DFT results

When CaCuGa6 (P4/mmm) is calculated with PBEsol, the formation energy per atom is -0.30 eV per atom.

We ran r2SCAN on W5Si3 (I4/mcm) and found that its formation energy per atom is -0.16 eV per atom. In experiments on it, the formation enthalpy is -134.4 kJ/mol (tetragonal).

We ran LDA on Ga3AlBN5 (R3m) and found that its formation energy per atom is -0.93 eV per atom.

We ran PBEsol on rhombohedral Be3CdZn3S7 (R3m) and found that its formation energy per atom is -0.83 eV per atom.

When rhombohedral Ba2AuScO6 (R-3m) is calculated with r2SCAN, the formation energy per atom is -2.29 eV per atom.

When orthorhombic Ba2AgO3 (Immm) is calculated with GAM, the formation energy per atom is -1.57 eV per atom.

When Ca3Pd2Zn9 (Immm) is calculated with r2SCAN, the formation energy per atom is -0.40 eV per atom.

We ran r2SCAN on rhombohedral YSc2AlN4 (R3m) and found that its formation energy per atom is -1.82 eV per atom.

When rhombohedral auric fluoride (R-3c) is calculated with r2SCAN, the formation energy per atom is -1.04 eV per atom. Experiment gives AuF3 (P6122) a formation enthalpy of -363.6 kJ/mol (single crystal, 298 K).

We ran r2SCAN on Ce2PdGe (P21/m) (remark: doubtful: it includes the strain energy of another functional's geometry) and found that its formation energy per atom is -0.78 eV per atom.

When Sr5Ta5O17 (Pnnm) is calculated with r2SCAN, the formation energy per atom is -3.30 eV per atom.

When monoclinic Rb2KHoF6 (P21/c) is calculated with r2SCAN, the formation energy per atom is -3.60 eV per atom.

We ran r2SCAN+rVV10 on C2H8Co2O8P2 (P21/c) and found that its formation energy per atom is -1.21 eV per atom.

We ran vdW-DF3-opt2 on Ca2Ir4CdSi3 (P-4m2) (remark: doubtful: it includes the strain energy of another functional's geometry) and found that its formation energy per atom is -0.68 eV per atom.

When ZrTiSi2 (Pmc21) is calculated with PBEsol, the formation energy per atom is -0.90 eV per atom.

When tetragonal Hg2BiI (I-42d) is calculated with r2SCAN+rVV10, the formation energy per atom is 0.01 eV per atom.